Computed values

compound	space group	system	method	remark	result
trigonal Tb2SiCl2	P-3m1	Si-site P (P_{Si}), growth conditions most conducive to defect formation	r²SCAN+rVV10 with HSE06 band edges	Its formation energy is below zero at every Fermi level, so either the crystal takes up this defect in bulk, or a competing phase that would limit it isn't listed	defect formation energy at the valence band maximum (q = +1) -0.37 eV; defect formation energy at the valence band maximum (q = 0) -0.18 eV
Li15Au4	I-43d	-	r2SCAN	-	real permittivity ε′ at 633 nm -15; imaginary part of the dielectric constant at a wavelength of 633 nm 8.3
Na6Br5Cl	C2/m	-	r²SCAN+rVV10	-	E above hull 4 meV/atom; cohesive energy of the solid 3.15 eV atom⁻¹; crystallographic density Dx 3.18 g/cm^3
monoclinic AlNbO4	C2/m	Au substituting for Al, 1 in 6	HSE06	-	calculated width of the largest electronic gap close to EF 3.363 eV; calculated E_gap (HOMO-LUMO) 3.363 eV
tetragonal Y3Mn2Co4	I41/amd	(103) slab	RPBE	-	RPBE adsorption energy of N -1.59 eV
K2DyHoSe4	P2/m	-	HSE06	4f levels left out	calculated Eg 2.71 eV
MgSc2Br6	C2/m	-	r²SCAN+rVV10	-	m*_DOS,h 2.9 m₀; effective valence band density of states (300 K) 1.2e+20 cm^-3; spacing between the uppermost valence band and the next one of like spin 0.09 eV
CdIn4P4Se	R3m	-	r²SCAN+rVV10 and r²SCAN	-	maximum TSM electromechanical coupling k² 0.2 %; maximum e31,f of a clamped film 0.09 C/m2; (e31,f²/ε)_max 0.1 GPa
VMo3B4	P-1	-	r²SCAN+SOC	doubtful: it includes the strain energy of another functional's geometry	heat of formation -0.60 eV atom⁻¹
monoclinic MgNb2Co3Bi3	Cc	-	r²SCAN shifted to the HSE06 gap	-	calculated blueshift of the absorption onset from the bandgap 0.19 eV; threshold energy for direct absorption of 10 per micrometer 1.80 eV; direct contribution to the absorption coefficient at 589 nm 43 per μm; limiting efficiency of a 0.5-micrometre-thick solar cell based on the direct absorption spectrum 27.1 %
monoclinic RhPt2Cu8	C2/m	-	r2SCAN	-	density of states at the Fermi energy 0.36 per eV per atom
vysotskite (palladium(II) sulfide)	-	Pd-site Mo (Mo_{Pd}) (site 3 of 3), 1 in every 16 substituted	HSE06	-	substitutional energy 1.22 eV
SnAu2Br8	P-1	-	HSE06+D3(BJ)	doubtful: it includes the strain energy of another functional's geometry	heat of formation -0.43 eV atom⁻¹
hexagonal La3Pd2CuIn3	P-62m	(10-10) slab, slab thickness = 19.7 Å	r²SCAN+SOC	-	workfunction 2.67 eV
BaPd4SbAs2	P4/mmm	-	r2SCAN	-	Sb 5p PDOS per atom integrated over occupied states 3.3; centroid of the occupied Sb 5p PDOS (EF = 0) -4.23 eV; As 4s PDOS per atom integrated over occupied states 1.7; centroid of the occupied As 4s PDOS (EF = 0) -11.23 eV; As 4p PDOS per atom integrated over occupied states 3.8; centroid of the occupied As 4p PDOS (EF = 0) -3.44 eV
Ti4CN3	P2/c	-	r2SCAN	-	elastic constant C46 14.0 GPa